First-principles data

Crystal  Space group  System  Theory  Result
(1 1 0) zinc-blende Si$_{0.5}$Ge$_{0.5}$ surface  -  5.9 Å layer with hydrogen surface passivation  LDA  surface ionization potential (IP) 4.71 eV
ordered Sc$_{0.5}$In$_{0.5}$N  -  (110)-oriented film, ~9 Å thick ({100} of the parent cubic lattice), outermost Sc replaced by Al  PBEsol  ionization potential (IP) 4.37 eV
Bi2Te3  -  sheet, +1% biaxial strain in its plane  PBE  ionization potential (IP) 5.49 eV
(0 0 1) monoclinic HfO$_2$ surface  P2$_1$/c  film 7.9 angstroms in thickness  HSE06@PBE  surface ionization potential (IP) 8.43 eV
(01$\bar{1}$2) CaCN$_2$ surface  R$\bar{3}$m  -  r2SCAN+rVV10  surface ionization potential (IP) 4.86 eV
(1 1 0) thortveitite-type In$_2$Si$_2$O$_7$ surface  -  film 5.2 angstroms in thickness  HSE06@PBE  surface ionization potential (IP) 8.61 eV
(0 0 1) CaHI surface  P4/nmm  -  r2SCAN+rVV10  surface ionization potential (IP) 6.69 eV
SrH$_2$  -  (001)-oriented film, ~14 Å thick  HSE06  ionization potential (IP) 4.81 eV